r2SCAN gives PtIrCo2 (R-3m) a Bader partial charge averaged over Co sites of 0.43 e, a Bader partial charge averaged over Ir sites of -0.42 e and a Bader partial charge averaged over Pt sites of -0.43 e.
r2SCAN predicts that CoSc6Se5 (C2/m) has a Bader partial charge averaged over Co sites of -2.44 e, a Bader partial charge averaged over Sc sites of 1.58 e and a Bader partial charge averaged over Se sites of -1.41 e.
r2SCAN+rVV10 predicts that SnLa2As4 (P-4m2) has a Bader partial charge averaged over La sites of 1.57 e, a Bader partial charge averaged over Sn sites of 0.51 e and a Bader partial charge averaged over As sites of -0.91 e.
r2SCAN predicts that ZnAu3Mg2Y3 (Amm2) has a Bader partial charge averaged over Y sites of 1.69 e, a Bader partial charge averaged over Mg sites of 1.42 e, a Bader partial charge averaged over Au sites of -2.54 e and a Bader partial charge averaged over Zn sites of -0.28 e.
r2SCAN gives pyrochlore Ru2Bi2O7 a Bader partial charge averaged over Bi sites of 2.00 e, a Bader partial charge averaged over Ru sites of 1.86 e and a Bader partial charge averaged over O sites of -1.10 e.
r2SCAN+rVV10 gives K3FrS2 (Pmc2_1) a Bader partial charge averaged over Fr sites of 0.73 e, a Bader partial charge averaged over K sites of 0.78 e and a Bader partial charge averaged over S sites of -1.53 e.
r2SCAN gives Ga3RhLa4 (Pmm2) a Bader partial charge averaged over La sites of 1.22 e, a Bader partial charge averaged over Rh sites of -1.46 e and a Bader partial charge averaged over Ga sites of -1.14 e.
r2SCAN predicts that InPdCa (P-62m) has a Bader partial charge averaged over Ca sites of 1.37 e, a Bader partial charge averaged over Pd sites of -1.27 e and a Bader partial charge averaged over In sites of -0.11 e.
r2SCAN+rVV10 predicts that PtPbCl6 (R-3m) has a Bader partial charge averaged over Pb sites of 1.38 e, a Bader partial charge averaged over Pt sites of 1.06 e and a Bader partial charge averaged over Cl sites of -0.41 e.
r2SCAN gives Sc4GeSiN2 (P-6m2) a Bader partial charge averaged over Sc sites of 1.63 e, a Bader partial charge averaged over Ge sites of -1.26 e, a Bader partial charge averaged over Si sites of -1.31 e and a Bader partial charge averaged over N sites of -1.98 e.
r2SCAN predicts that Zr2B (Cmcm) has a Bader partial charge averaged over Zr sites of 0.63 e and a Bader partial charge averaged over B sites of -1.25 e.
r2SCAN predicts that BiNb2Ti6 (P2_1/m) has a Bader partial charge averaged over Ti sites of 0.48 e, a Bader partial charge averaged over Nb sites of -0.76 e and a Bader partial charge averaged over Bi sites of -1.37 e.